Computed values

Formula	Symmetry	Case	Functional	Result
BaSn	Cmcm	-	DFT-r2SCAN	phonon contribution to the entropy (T = 50 K) 20.4 J/(mol K); phonon contribution to the entropy (T = 100 K) 47.2 J/(mol K); phonon contribution to the entropy (T = 200 K) 79.6 J/(mol K); phonon contribution to the entropy (T = 298 K) 99.0 J/(mol K); phonon contribution to the entropy (T = 600 K) 133.6 J/(mol K); phonon contribution to the entropy (T = 1000 K) 159.0 J/(mol K)
Mg3ZrNi4	P4/mmm	-	DFT-r2SCAN	distance to the convex hull 130 meV/atom; cohesive energy (E_coh) 3.84 eV/atom; Fermi-level density of states 0.44 per eV per atom; γ_band 8.24 mJ/(mol K²); crystallographic density D_x 5.65 g/cm3
YIr4Si2	P42/mnm	-	DFT-r2SCAN	distance to the convex hull 93 meV/atom; cohesive energy (E_coh) 6.85 eV/atom; Fermi-level density of states 0.45 per eV per atom; γ_band 7.49 mJ/(mol K²); crystallographic density D_x 13.86 g/cm3; DFT+SOC formation energy -0.847 eV/atom
Ni₁₅IrGe₄	P4/mmm, no. 123	-	DFT-r2SCAN	distance to the convex hull 28 meV/atom; cohesive energy (E_coh) 4.79 eV/atom; Fermi-level density of states 0.72 per eV per atom; γ_band 33.8 mJ/(mol K²); crystallographic density D_x 10.13 g/cm3; DFT+SOC formation energy -0.172 eV/atom
Al₂Ni	I4₁/amd, no. 141	-	PBEsol+DMFT	γ 2.577 mJ/(mol K²)
BaZnSbF	P4/nmm	-	DFT-r2SCAN	distance to the convex hull 0.0 meV/atom; cohesive energy (E_coh) 3.74 eV/atom; Fermi-level density of states 0.07 per eV per atom; γ_band 0.64 mJ/(mol K²); crystallographic density D_x 5.89 g/cm3; DFT+SOC formation energy -2.011 eV/atom
WGeSi	I4mm, no. 107	-	DFT-PBEsol	entropy at 298.15 K 78.90 J/(mol K)
CaCo₄As₂	-	(100)-oriented film, about 14 Å thick (on the ordered crystal's own axes), with P for the outermost As	PBEsol+DMFT	γ 41.013 mJ/(mol K²)
BaHf(BO₃)₂	R3̄, no. 148	-	a learned potential, harmonic, at constant volume, on a structure that the potential relaxed and DFT didn't	MLIP harmonic C_V(298 K) 162 J/(mol K)
Ca₂Cu₄AsP₃	P4̄m2, no. 115	-	DFT-r2SCAN	distance to the convex hull 37 meV/atom; cohesive energy (E_coh) 3.89 eV/atom; Fermi-level density of states 0.27 per eV per atom; γ_band 6.5 mJ/(mol K²); crystallographic density D_x 5.16 g/cm3
BaSrBiMgO6	F-43m	-	DFT-r2SCAN	distance to the convex hull 94 meV/atom; cohesive energy (E_coh) 4.64 eV/atom; Fermi-level density of states 0.50 per eV per atom; γ_band 11.7 mJ/(mol K²); crystallographic density D_x 6.54 g/cm3; DFT+SOC formation energy -2.108 eV/atom
Sr₄Cu₂Fe₃O₈Se₂	I4/mmm, no. 139	-	DFT-r2SCAN	distance to the convex hull 3 meV/atom; cohesive energy (E_coh) 5.02 eV/atom; Fermi-level density of states 0.13 per eV per atom; γ_band 5.9 mJ/(mol K²); crystallographic density D_x 5.62 g/cm3
MnCrV₄O₁₂	P1, no. 1	-	r²SCAN+U	phonon contribution to the entropy (T = 50 K) 27 J/(mol K); phonon contribution to the entropy (T = 100 K) 92 J/(mol K); phonon contribution to the entropy (T = 200 K) 232 J/(mol K); phonon contribution to the entropy (T = 298 K) 351 J/(mol K); phonon contribution to the entropy (T = 600 K) 612 J/(mol K); phonon contribution to the entropy (T = 1000 K) 828 J/(mol K)
Ca₂Zr₇O₁₆	R3̄, no. 148	-	DFT-r2SCAN	phonon contribution to the entropy (T = 50 K) 18 J/(mol K); phonon contribution to the entropy (T = 100 K) 95 J/(mol K); phonon contribution to the entropy (T = 200 K) 288 J/(mol K); phonon contribution to the entropy (T = 298 K) 460 J/(mol K); phonon contribution to the entropy (T = 600 K) 838 J/(mol K); phonon contribution to the entropy (T = 1000 K) 1140 J/(mol K)
Ta2PtPd	Amm2	on the lattice of Zr2PtPd	PBEsol+DMFT	γ 12.664 mJ/(mol K²)
Sr₂Pd₃AuZn₄	P4̄m2, no. 115	-	DFT-r2SCAN	distance to the convex hull 46 meV/atom; cohesive energy (E_coh) 3.09 eV/atom; Fermi-level density of states 0.35 per eV per atom; γ_band 8.3 mJ/(mol K²); crystallographic density D_x 7.88 g/cm3; DFT+SOC formation energy -0.573 eV/atom